SCAN predicts that SrAl2TiO6 in P4/mmm has a conventional cell volume of 97.55 Å³, a number of atoms in the cell of 10 and a volume per atom of 9.755 Å³.

LAK gives A15 Ta3Si a volume of the unit cell of 137.6 Å³, a number of atoms in the cell of 8 and a volume per atom of 17.20 Å³.

HSE06 gives Ti5Zn3 in Cmmm a cell volume V of 254.2 Å³, a number of atoms in the cell of 16 and a volume per atom of 15.89 Å³.

PBEsol predicts that Ta3NbN4O4 in Cm has a volume of the unit cell (24 atoms) of 321.0 Å³.

vdW-DF-C09 gives InAs in P4/mmm, #123 a unit cell volume (Z = 1) of 47.99 Å³ and a volume per atom of 24.00 Å³.

r2SCAN+rVV10 gives Y3BiSb2 in P-3m1, #164 a unit cell volume (6 atoms) of 180.4 Å³ and a volume per atom of 30.06 Å³.

MACE-MPA-0 (machine-learned potential) gives Rb4ZnCdPbSn in Cm, #8 a volume of the conventional unit cell (16 atoms) of 676.8 Å³.

HISS+SOC gives HfTiMo2 in P4/mmm, #123 (remark: doubtful: it relaxed to a cell whose proportions differ from the given one's by over 8%) a cell volume of 70.50 Å³ and a number of atoms in the cell of 4.